Computed values

V11Mo (Immm), (001) surface, 6.3 Å film by HSE06 (remark: doubtful: it includes the strain energy of another functional's geometry) => γ$_{surf}$ 2.82 J m-2